Computed values

Mg3ZrAu4 (space group P4/mmm) / r²SCAN / formation enthalpy: -0.60 eV atom⁻¹
tetragonal intermetallic Sc₂RhGa (space group P4/mmm, #123) / r²SCAN / R at λ = 450 nm: 43 % / R at λ = 550 nm: 44 % / R at λ = 633 nm: 50 % / R at λ = 650 nm: 51 %
rhombohedral LaO₆Ra₂Sb (space group R3̄, #148), -1.5% strain applied along the [112̄0] axis / PET-MAD-S 1.6 (machine-learned potential) / V/N: 16.7 A^3/atom
rhombohedral lithium silver neptunium sulfide (Li₂AgNp₃S₈) (space group R3m, #160) / r²SCAN / electron eff. mass (ab plane): 1.9 m0 / electron m* (∥ c): 9.8 m0
orthorhombic intermetallic ScAgZn₁₄ (space group Amm2, #38) / r²SCAN / Sc 3d partial density of states at the Fermi level per eV per Sc atom: 1.33 / Ag 4d partial density of states at the Fermi level per eV per Ag atom: 0.047 / Zn 3d partial density of states at the Fermi level per eV per Zn atom: 0.008
WNi4 (space group I4/m) / r²SCAN / rms vibrational amplitude of tungsten in the c direction at 298 K: 0.053 Å / √⟨u_⊥c²⟩ of W at 298 K: 0.054 Å / rms vibrational amplitude of nickel in the c direction at 298 K: 0.062 Å / √⟨u_⊥c²⟩ of Ni at 298 K: 0.062 Å
Sc₀.₅Ti₀.₅Pd₂In (space group Fm3̄m, #225), random alloy / r²SCAN / V/N: 16.9 A^3/atom
3R-CuO₂Rh / r²SCAN / first-neighbor distance r(Cu–O): 1.83 Å / first-neighbor distance r(Rh–O): 2.05 Å
monoclinic terbium aluminum silicide (Tb₂Al₃Si₂) (space group C2/m, #12) / r²SCAN / unscreened Drude plasma frequency ħω_p: 4.29 eV / lowest unscreened intraband plasma energy over electric-field directions: 3.83 eV / lowest-energy plasmon: 15.57 eV / solar energy absorption of an opaque layer: 42 % / visible light transmittance of a 10 nm film: 16 % / hyperbolic spectral bandwidth Δ(ħω): 0.00 eV
FeIn2Si (space group Cmcm) / r²SCAN / magnetic moment per atom: 0.00 Bohr magnetons per atom
tetragonal zirconium niobium arsenide (ZrNbAs) (space group P4/nmm, #129) / PET-OMAD-S (machine-learned potential) / V/N: 17.9 A^3/atom
monoclinic intermetallic Pd₄Pt₂Sn (space group C2/m, #12) / r²SCAN / 400–700 nm absorption cross section per volume of a sphere in water in the small-particle limit: 17 μm²/μm³ / 700–1350 nm absorption cross section per volume of a sphere in water in the small-particle limit: 3.3 μm²/μm³